Simulation summary

monoclinic SnVO$_{2}$ (C2/m, no. 12) by r2SCAN+U -> absolute value of the spin moment μ$_{S}$ at the V site (SOC included) 1.54 μ_B
PbNp(PO4)2 (R-3) by r2SCAN -> absolute value of the spin moment μ$_{S}$ at the Np site (SOC included) 2.52 μ_B, total spin magnetic moment with spin-orbit coupling 2.87 μB per formula unit
rhombohedral KPbCo$_{2}$Br$_{8}$ (R$\bar{3}$, no. 148) by r2SCAN+U+rVV10 -> absolute value of the spin moment μ$_{S}$ at the Co site (SOC included) 2.57 μ_B
CeCu5Sn (Pnma) by r2SCAN -> absolute value of the spin moment μ$_{S}$ at the Ce site (SOC included) 0.86 μ_B
orthorhombic GdRe$_{4}$Si$_{2}$ (Pnnm, no. 58) by r2SCAN -> absolute value of the spin moment μ$_{S}$ at the Gd site (SOC included) 7.02 μ_B
tetragonal LaNiRhSbP (P4/nmm, no. 129) by r2SCAN -> absolute value of the spin moment μ$_{S}$ at the Rh site (SOC included) 0.39 μ_B
double perovskite NaBa$_{2}$OsO$_{6}$ by r2SCAN -> absolute value of the spin moment μ$_{S}$ at the Os site (SOC included) 0.41 μ_B, total spin magnetic moment with spin-orbit coupling 0.93 μB per formula unit
tetragonal Hf$_{4}$FePd$_{15}$ (P4/mmm, no. 123) by r2SCAN -> absolute value of the spin moment μ$_{S}$ at the Fe site (SOC included) 3.67 μ_B
tetragonal Bi$_{2}$AmO$_{4}$I (P4/mmm, no. 123) by r2SCAN -> absolute value of the spin moment μ$_{S}$ at the Am site (SOC included) 5.33 μ_B
orthorhombic UPdSi (Pnma, no. 62) by r2SCAN -> absolute value of the spin moment μ$_{S}$ at the U site (SOC included) 2.13 μ_B
monoclinic Tl$_{2}$Cu$_{5}$Cm$_{3}$S$_{8}$ (Cm, no. 8) by r2SCAN -> Cm spin moment magnitude (with SOC) 6.44 μ_B
trigonal PaVSiO$_{6}$ (P312, no. 149) by r2SCAN -> absolute value of the spin moment μ$_{S}$ at the V site (SOC included) 1.44 μ_B
Cr4SnSe8 (R-3m) by r2SCAN -> absolute value of the spin moment μ$_{S}$ at the Se site (SOC included) 0.16 μ_B
KPu2Br8 (P-1) by r2SCAN+U -> absolute value of the spin moment μ$_{S}$ at the Pu site (SOC included) 4.23 μ_B, total spin magnetic moment with spin-orbit coupling 8.72 μB per formula unit
monoclinic ScPuBr$_{5}$ (P2$_{1}$/m, no. 11) by r2SCAN+rVV10 -> absolute value of the spin moment μ$_{S}$ at the Sc site (SOC included) 0.29 μ_B, absolute value of the spin moment μ$_{S}$ at the Pu site (SOC included) 5.03 μ_B, total spin magnetic moment with spin-orbit coupling 5.86 μB per formula unit
BaPuBr4 (C2/c) by r2SCAN+rVV10 -> absolute value of the spin moment μ$_{S}$ at the Pu site (SOC included) 5.31 μ_B, total spin magnetic moment with spin-orbit coupling 5.87 μB per formula unit
rhombohedral Li$_{2}$YPuO$_{6}$ (R$\bar{3}$, no. 148) by r2SCAN -> absolute value of the spin moment μ$_{S}$ at the Pu site (SOC included) 1.07 μ_B
tetragonal YbCr$_{4}$Al$_{8}$ (I4/mmm, no. 139) by r2SCAN -> absolute value of the spin moment μ$_{S}$ at the Cr site (SOC included) 2.93 μ_B
trigonal Sr$_{2}$Cu$_{2}$CmRuO$_{9}$ (P3m1, no. 156) by r2SCAN -> absolute value of the spin moment μ$_{S}$ at the Cu site (SOC included) 0.72 μ_B, Cm spin moment magnitude (with SOC) 6.40 μ_B, absolute value of the spin moment μ$_{S}$ at the Ru site (SOC included) 1.47 μ_B, total spin magnetic moment with spin-orbit coupling 3.86 μB per formula unit
orthorhombic Fe$_{2}$IrPt$_{6}$ (Fmmm, no. 69) by r2SCAN -> absolute value of the spin moment μ$_{S}$ at the Fe site (SOC included) 3.45 μ_B
monoclinic BiCoSnO$_{5}$ (C2/c, no. 15) by r2SCAN+U -> absolute value of the spin moment μ$_{S}$ at the Co site (SOC included) 2.83 μ_B
cubic UBe$_{13}$ (Fm$\bar{3}$c, no. 226) by r2SCAN -> absolute value of the spin moment μ$_{S}$ at the U site (SOC included) 2.07 μ_B
rock-salt NpBi by r2SCAN+rVV10 -> absolute value of the spin moment μ$_{S}$ at the Np site (SOC included) 3.70 μ_B, total spin magnetic moment with spin-orbit coupling 3.87 μB per formula unit
Ra2NpN3 (Cmme) by r2SCAN -> absolute value of the spin moment μ$_{S}$ at the Np site (SOC included) 1.24 μ_B
FeIBr5 (C2/c) by r2SCAN+U+rVV10 -> absolute value of the spin moment μ$_{S}$ at the Fe site (SOC included) 3.82 μ_B
monoclinic Li$_{2}$AgPbCl$_{6}$ (C2/c, no. 15) by r2SCAN+rVV10 -> absolute value of the spin moment μ$_{S}$ at the Ag site (SOC included) 0.36 μ_B
monoclinic Ba$_{2}$NpO$_{2}$(PO$_{4}$)$_{2}$ (C2/m, no. 12) by r2SCAN+U -> absolute value of the spin moment μ$_{S}$ at the Np site (SOC included) 0.75 μ_B, total spin magnetic moment with spin-orbit coupling 0.94 μB per formula unit
trigonal LaCePt$_{2}$Sb$_{2}$ (P3m1, no. 156) by r2SCAN+rVV10 -> absolute value of the spin moment μ$_{S}$ at the Ce site (SOC included) 0.97 μ_B, total spin magnetic moment with spin-orbit coupling 1.03 μB per formula unit
rhombohedral Ba$_{3}$Yb$_{4}$O$_{9}$ (R3, no. 146) by r2SCAN -> absolute value of the spin moment μ$_{S}$ at the Yb site (SOC included) 0.85 μ_B, total spin magnetic moment with spin-orbit coupling 3.66 μB per formula unit
tetragonal Ni$_{2}$Rh$_{3}$Ir (P4/mmm, no. 123) by r2SCAN -> absolute value of the spin moment μ$_{S}$ at the Ni site (SOC included) 0.98 μ_B
Mg30FeSnO32 (P4/mmm) by r2SCAN+U -> absolute value of the spin moment μ$_{S}$ at the Fe site (SOC included) 3.30 μ_B
hexagonal Ce$_{3}$TaO$_{6}$Br$_{3}$ (P6$_{3}$/m, no. 176) by r2SCAN+U -> absolute value of the spin moment μ$_{S}$ at the Ce site (SOC included) 0.64 μ_B, total spin magnetic moment with spin-orbit coupling 1.96 μB per formula unit